{"compound": "hexagonal gallium monotelluride", "space_group": "P63/mmc", "method": "the study of doping limits (r2SCAN+rVV10, against HSE06's band edges)", "VBM-referenced Fermi energy at the hole-doping limit [eV]": -1.08}
{"compound": "hexagonal gallium monosulfide", "method": "the study of doping limits (r2SCAN+rVV10, against HSE06's band edges)", "VBM-referenced Fermi energy at the hole-doping limit [eV]": -0.51, "depth of the n-type pinning level below the bottom of the conduction band [eV]": -0.17}
{"compound": "Cs8Li4Ge12SbAs3", "space_group": "R3", "method": "the study of doping limits (r2SCAN, against HSE06's band edges)", "VBM-referenced Fermi energy at the hole-doping limit [eV]": 0.54, "depth of the n-type pinning level below the bottom of the conduction band [eV]": 0.87, "lower of the n-type and p-type doping limits [eV]": 0.54}
{"compound": "Al4SiC4", "space_group": "Pnma", "method": "the study of doping limits (r2SCAN, against HSE06's band edges)", "VBM-referenced Fermi energy at the hole-doping limit [eV]": 1.14, "depth of the n-type pinning level below the bottom of the conduction band [eV]": 0.50}